Simulation summary

- TmPtIn (P-62m): r²SCAN square root of the mean-square Fermi velocity 0.44 ×10⁶ m/s, logarithmic moment ωln of the Eliashberg function 9.9 meV, α²F(ω)/ω-weighted RMS phonon energy 12 meV, EPC constant λ × second moment of the phonon energy ⟨ω²⟩ 71 meV², median phonon energy weighted by α²F(ω)/ω 11 meV, high-energy cut-off of the phonon spectrum 23 meV
- Zr₈C₅N₃ (R-3m): r²SCAN square root of the mean-square Fermi velocity 0.86 ×10⁶ m/s, logarithmic moment ωln of the Eliashberg function 40 meV, α²F(ω)/ω-weighted RMS phonon energy 49 meV, EPC constant λ × second moment of the phonon energy ⟨ω²⟩ 990 meV², median phonon energy weighted by α²F(ω)/ω 52 meV, high-energy cut-off of the phonon spectrum 82 meV
- CaGa₂ (P6₃/mmc): r²SCAN square root of the mean-square Fermi velocity 0.59 ×10⁶ m/s, density of states at the Fermi level for both spins 0.09 per eV per atom, λep 0.10, transport electron-phonon coupling constant 0.10, energy below which phonons contribute 50% of the transport coupling constant λtr 17 meV, phonon energy ħω below which 50% of the resistivity ρ(77 K) arises 14 meV